With r2SCAN, we obtain for Y2Al3 (Immm) a real dielectric function ε_1(633 nm) of -0.42 and an imaginary dielectric function ε_2(633 nm) of 21.
Calculations on Ag5Au (P-62m) with r2SCAN yield a real dielectric function ε_1(633 nm) of -17 and an imaginary dielectric function ε_2(633 nm) of 3.3.
With r2SCAN, we obtain for Zr4PtCu (Cmmm) a real dielectric function ε_1(633 nm) of -5.3 and an imaginary dielectric function ε_2(633 nm) of 29.
Calculations on Sc3Mg3Rh2 (P-62m) with r2SCAN yield a real dielectric function ε_1(633 nm) of -6.1 and an imaginary dielectric function ε_2(633 nm) of 15.
With r2SCAN+rVV10, we obtain for Ac2GeTe (R-3m) a real dielectric function ε_1(633 nm) of 5.6 and an imaginary dielectric function ε_2(633 nm) of 7.4.
Calculations on Ni3N (P6322) with r2SCAN yield a real dielectric function ε_1(633 nm) of -1.1 and an imaginary dielectric function ε_2(633 nm) of 22.
With r2SCAN, we obtain for Zn2Au3Sr2 (Cmcm) a real dielectric function ε_1(633 nm) of -9.1 and an imaginary dielectric function ε_2(633 nm) of 13.
Calculations on ordered YTe0.75Se0.25 (Cmmm) with r2SCAN+rVV10 yield a real dielectric function ε_1(633 nm) of -2.6 and an imaginary dielectric function ε_2(633 nm) of 6.3.
Calculations on CuMgSrGe2 (I-4m2) with r2SCAN yield a real dielectric function ε_1(633 nm) of 2.8 and an imaginary dielectric function ε_2(633 nm) of 15.
With r2SCAN, we obtain for Zn5Au3 (C2/m) a real dielectric function ε_1(633 nm) of -24 and an imaginary dielectric function ε_2(633 nm) of 38.
With r2SCAN, we obtain for Sr2Ag5Al5 (Amm2) a real dielectric function ε_1(633 nm) of -2.5 and an imaginary dielectric function ε_2(633 nm) of 26.
Calculations on Ta3Ca2Na2O10 (I4/mmm) with r2SCAN yield a real dielectric function ε_1(633 nm) of 2.2 and an imaginary dielectric function ε_2(633 nm) of 0.21.
Calculations on YRuSi2 (P21/m) with r2SCAN yield a real dielectric function ε_1(633 nm) of 5.0 and an imaginary dielectric function ε_2(633 nm) of 13.
With r2SCAN, we obtain for ZnNi3Zr3 (Cmcm) a real dielectric function ε_1(633 nm) of -3.8 and an imaginary dielectric function ε_2(633 nm) of 19.
Calculations on Ti2Rh2In3 (R-3m) with r2SCAN yield a real dielectric function ε_1(633 nm) of 2.2 and an imaginary dielectric function ε_2(633 nm) of 20.
With r2SCAN, we obtain for AlAgMgLa (F-43m) a real dielectric function ε_1(633 nm) of 1.0 and an imaginary dielectric function ε_2(633 nm) of 26.
Calculations on ZrSc2As2 (P4/mbm) with r2SCAN yield a real dielectric function ε_1(633 nm) of 6.6 and an imaginary dielectric function ε_2(633 nm) of 16.
Calculations on SnPd6Sb2 (P-62m) with r2SCAN yield a real dielectric function ε_1(633 nm) of -5.8 and an imaginary dielectric function ε_2(633 nm) of 18.
Calculations on HfY3P4 (Cmmm) with r2SCAN yield a real dielectric function ε_1(633 nm) of 9.2 and an imaginary dielectric function ε_2(633 nm) of 7.4.
Calculations on Al12AuLa4 (Im-3m) with r2SCAN yield a real dielectric function ε_1(633 nm) of -4.5 and an imaginary dielectric function ε_2(633 nm) of 30.
Calculations on TaCuS2 (P6_3/mmc) with r2SCAN yield a real dielectric function ε_1(633 nm) of 13 and an imaginary dielectric function ε_2(633 nm) of 13.
Calculations on InRuMg2 (Imm2) with r2SCAN yield a real dielectric function ε_1(633 nm) of 9.1 and an imaginary dielectric function ε_2(633 nm) of 17.
With r2SCAN+rVV10, we obtain for Tl5Te3 (I4/mcm) a real dielectric function ε_1(633 nm) of 21 and an imaginary dielectric function ε_2(633 nm) of 15.
Calculations on Ti3CBi (Cmcm) with r2SCAN yield a real dielectric function ε_1(633 nm) of 3.1 and an imaginary dielectric function ε_2(633 nm) of 16.
With r2SCAN, we obtain for In5Pd6Ti (Cmmm) a real dielectric function ε_1(633 nm) of -9.4 and an imaginary dielectric function ε_2(633 nm) of 20.
Calculations on SnCuPtNi (Pmmm) with r2SCAN yield a real dielectric function ε_1(633 nm) of -2.8 and an imaginary dielectric function ε_2(633 nm) of 22.
With r2SCAN, we obtain for ZnAg3Mg4Sr2 (P-4m2) a real dielectric function ε_1(633 nm) of -17 and an imaginary dielectric function ε_2(633 nm) of 7.1.
With r2SCAN+rVV10, we obtain for RbPTeSe3 (C2/m) a real dielectric function ε_1(633 nm) of 7.6 and an imaginary dielectric function ε_2(633 nm) of 1.1.
Calculations on Cu3MgY4 (Pmmm) with r2SCAN yield a real dielectric function ε_1(633 nm) of -1.9 and an imaginary dielectric function ε_2(633 nm) of 11.
Calculations on C15 Ru2Np with r2SCAN yield a real dielectric function ε_1(633 nm) of -8.2 and an imaginary dielectric function ε_2(633 nm) of 38.
With r2SCAN, we obtain for WVB2 (Pmc2_1) a real dielectric function ε_1(633 nm) of -0.95 and an imaginary dielectric function ε_2(633 nm) of 22.
Calculations on Zn8Au6Pd (R-3) with r2SCAN yield a real dielectric function ε_1(633 nm) of -18 and an imaginary dielectric function ε_2(633 nm) of 13.